Simulation summary

[r2SCAN] CuVF₆ (P-1): lattice vibrational entropy at 50 K = 14.4 J/(mol K), lattice vibrational entropy at 100 K = 51.2 J/(mol K), lattice vibrational entropy at 200 K = 124.8 J/(mol K), lattice vibrational entropy at 298 K = 184.8 J/(mol K), lattice vibrational entropy at 600 K = 309.6 J/(mol K), lattice vibrational entropy at 1000 K = 408.0 J/(mol K)
[r²SCAN+U] AgCoPO₄ (P-1): lattice vibrational entropy at 50 K = 18.2 J/(mol K), lattice vibrational entropy at 100 K = 49.7 J/(mol K), lattice vibrational entropy at 200 K = 107.1 J/(mol K), lattice vibrational entropy at 298 K = 152.6 J/(mol K), lattice vibrational entropy at 600 K = 251.3 J/(mol K), lattice vibrational entropy at 1000 K = 333.9 J/(mol K)
[r²SCAN+U] CrNb₂O₆ (C2/c): lattice vibrational entropy at 50 K = 9.0 J/(mol K), lattice vibrational entropy at 100 K = 38.7 J/(mol K), lattice vibrational entropy at 200 K = 107.1 J/(mol K), lattice vibrational entropy at 298 K = 168.3 J/(mol K), lattice vibrational entropy at 600 K = 301.5 J/(mol K), lattice vibrational entropy at 1000 K = 410.4 J/(mol K)
[r2SCAN] Ti₅S₈ (C2/m): lattice vibrational entropy at 50 K = 16 J/(mol K), lattice vibrational entropy at 100 K = 74 J/(mol K), lattice vibrational entropy at 200 K = 212 J/(mol K), lattice vibrational entropy at 298 K = 320 J/(mol K), lattice vibrational entropy at 600 K = 532 J/(mol K), lattice vibrational entropy at 1000 K = 694 J/(mol K)